Hf5MnCo4 (P4/mmm) / PBEsol+DMFT / electronic specific-heat coefficient γ 45.48 mJ/(mol K²)
FeB-type MnB (Pnma), +1% biaxial strain in the (100) plane / PBEsol+DMFT / electronic specific-heat coefficient γ 21.84 mJ/(mol K²); vs measured: unstrained MnB (Pnma): Sommerfeld coefficient 5.48 mJ/(mol K²)
Ru4 Sb1 Y3 (C2/m) / PBEsol+DMFT / electronic specific-heat coefficient γ 11.072 mJ/(mol K²)
Mg1 Ru1 Sn1 (Pmmm) / PBEsol+DMFT / electronic specific-heat coefficient γ 3.579 mJ/(mol K²)
Fe1 Rh2 Se6 (C2/m) / PBEsol+DMFT / electronic specific-heat coefficient γ 4.716 mJ/(mol K²)
Co5 Ta1(100) (Cmmm), 3.6 Å slab / PBEsol+DMFT / electronic specific-heat coefficient γ 165.06 mJ/(mol K²)
Co1 Nb1 Si2 Ti1 (I-4m2) / PBEsol+DMFT / electronic specific-heat coefficient γ 37.080 mJ/(mol K²)
D022 VNi3 / PBEsol+DMFT / electronic specific-heat coefficient γ 7.620 mJ/(mol K²)